{"formula": "aluminum(111) (Fm3̄m)/arsenic triselenide (010) (P2₁/c)", "xc": "r²SCAN+rVV10", "minimum atom–atom distance between film and substrate [Å]": 2.54, "interface dipole potential [eV]": -0.430}
{"formula": "PZT 50/50 (110) (I4mm) [perovskite (100)]/InGaP₂(100) (P4̄m2) [zincblende (110)], coincidence cell 3", "xc": "r²SCAN+rVV10", "ideal work of separation [J m⁻²]": 0.899, "minimum atom–atom distance between film and substrate [Å]": 2.14, "interface dipole potential [eV]": -1.53}
{"formula": "YCuSb", "sg": "P6̄m2, hexagonal", "xc": "r²SCAN", "incompressibility [GPa]": 87}
{"formula": "CaMgSi", "sg": "Pnma", "case": "electrons", "xc": "HSE06 + spin-orbit coupling", "peak relaxation-time-normalized power factor at 300 K [×10¹⁰ W/(m K² s)]": 13, "peak relaxation-time-normalized power factor at 900 K [×10¹⁰ W/(m K² s)]": 68}
{"formula": "TlPuF₄", "sg": "P4/mmm, tetragonal", "xc": "r²SCAN", "cell volume per atom [Å^3/atom]": 17.8}
{"formula": "Ti₂CoP", "sg": "P2₁/m, monoclinic", "xc": "r²SCAN", "principal EFG component Vzz at the Co site [×10²¹ V/m²]": -1.37, "EFG asymmetry (Co)": 0.11, "absolute value of the nuclear quadrupole coupling constant of cobalt [MHz]": 13.9, "highest ν_NQR(Co) [MHz]": 2.99, "principal EFG component Vzz at the P site [×10²¹ V/m²]": 0.82, "EFG asymmetry (P)": 0.21}
{"formula": "RbLiMn₂I₈", "sg": "P3̄, trigonal", "xc": "r²SCAN+U+rVV10", "density of states at the Fermi level with spin-orbit coupling [per eV per atom]": 0.63}
{"formula": "Y₂TaRu₅Si₂", "sg": "P4/mbm, tetragonal", "xc": "r²SCAN", "shear modulus [GPa]": 108, "modulus of elasticity [GPa]": 275, "Poisson's coefficient ν": 0.27, "mass density [g/cc]": 9.47, "bulk modulus (K) [GPa]": 201, "A^U": 0.06}